{"formula": "Ni₆SbTe₂", "sg": "I4mm", "xc": "r2SCAN meta-GGA", "energy above the ground-state hull [meV/atom]": 36, "atomization energy per atom [eV/atom]": 4.02, "N(E_F) [per eV per atom]": 0.62, "unrenormalised electronic heat capacity coefficient [mJ/(mol K²)]": 13.23, "density [g cm⁻³]": 8.88, "heat of formation with spin-orbit effects included [eV/atom]": -0.125}
{"formula": "LaHfSb", "sg": "I4/mmm", "xc": "r2SCAN+rVV10", "energy above the ground-state hull [meV/atom]": 171, "atomization energy per atom [eV/atom]": 5.41, "N(E_F) [per eV per atom]": 0.76, "unrenormalised electronic heat capacity coefficient [mJ/(mol K²)]": 5.34, "density [g cm⁻³]": 8.82, "heat of formation with spin-orbit effects included [eV/atom]": -0.842}
{"formula": "amorphous Si29In14Te38Se19", "xc": "r2SCAN+rVV10", "remark": "a learned potential made the glass", "vibrational contribution to the entropy at 300 K [k_B per atom]": 4.87, "zero-point energy [meV/atom]": 31.2}
{"formula": "Pt2Co4NiAl7", "sg": "Pm", "xc": "PBEsol+DMFT", "Sommerfeld coefficient [mJ/(mol K²)]": 49.57}
{"formula": "YPdIn5", "sg": "P4/mmm", "xc": "r2SCAN meta-GGA", "energy above the ground-state hull [meV/atom]": 9, "atomization energy per atom [eV/atom]": 3.40, "N(E_F) [per eV per atom]": 0.40, "unrenormalised electronic heat capacity coefficient [mJ/(mol K²)]": 6.58, "density [g cm⁻³]": 7.82}
{"formula": "Cu₃Sn with Au substituted for 6 of the 30 Cu atoms and In for 2 of the 10 Sn atoms", "xc": "r2SCAN meta-GGA", "volumetric change from elements to compound [%]": -7.96, "Δ_fH [eV/atom]": -0.0218, "energy relative to competing phases [eV/atom]": 0.059}
{"formula": "Ca₃Rh₂Bi₃", "sg": "Cmcm", "xc": "r2SCAN+rVV10", "energy above the ground-state hull [meV/atom]": 40, "atomization energy per atom [eV/atom]": 3.96, "N(E_F) [per eV per atom]": 0.46, "unrenormalised electronic heat capacity coefficient [mJ/(mol K²)]": 8.80, "density [g cm⁻³]": 7.87, "heat of formation with spin-orbit effects included [eV/atom]": -0.683}
{"formula": "Ba₂PdZn₃Ge₄", "sg": "P4̄m2", "xc": "r2SCAN meta-GGA", "energy above the ground-state hull [meV/atom]": 63, "atomization energy per atom [eV/atom]": 3.28, "N(E_F) [per eV per atom]": 0.37, "unrenormalised electronic heat capacity coefficient [mJ/(mol K²)]": 8.6, "density [g cm⁻³]": 6.69}
{"formula": "Ba₂CrN₃", "sg": "P1̄", "xc": "r2SCAN meta-GGA", "isochoric heat capacity C_V at T = 50 K [J/(mol K)]": 34.8, "isochoric heat capacity C_V at T = 100 K [J/(mol K)]": 66.0, "isochoric heat capacity C_V at T = 200 K [J/(mol K)]": 100.2, "isochoric heat capacity C_V at T = 298 K [J/(mol K)]": 118.8, "isochoric heat capacity C_V at T = 600 K [J/(mol K)]": 139.2, "isochoric heat capacity C_V at T = 1000 K [J/(mol K)]": 145.8}
{"formula": "CuAg12In3", "sg": "P4/mmm", "xc": "r2SCAN meta-GGA", "energy above the ground-state hull [meV/atom]": 35, "atomization energy per atom [eV/atom]": 2.85, "N(E_F) [per eV per atom]": 0.26, "unrenormalised electronic heat capacity coefficient [mJ/(mol K²)]": 9.9, "density [g cm⁻³]": 9.96}
{"formula": "TlCu(SeO4)(OH)", "sg": "P21/m", "xc": "r2SCAN+rVV10", "isochoric heat capacity C_V at T = 50 K [J/(mol K)]": 52.2, "isochoric heat capacity C_V at T = 100 K [J/(mol K)]": 88.2, "isochoric heat capacity C_V at T = 200 K [J/(mol K)]": 133.2, "isochoric heat capacity C_V at T = 298 K [J/(mol K)]": 161.1, "isochoric heat capacity C_V at T = 600 K [J/(mol K)]": 197.1, "isochoric heat capacity C_V at T = 1000 K [J/(mol K)]": 209.7}
{"formula": "Sr₃In₁₁", "sg": "Immm", "xc": "r2SCAN meta-GGA", "isochoric heat capacity C_V at T = 50 K [J/(mol K)]": 217, "isochoric heat capacity C_V at T = 100 K [J/(mol K)]": 304, "isochoric heat capacity C_V at T = 200 K [J/(mol K)]": 337, "isochoric heat capacity C_V at T = 298 K [J/(mol K)]": 343, "isochoric heat capacity C_V at T = 600 K [J/(mol K)]": 347, "isochoric heat capacity C_V at T = 1000 K [J/(mol K)]": 349}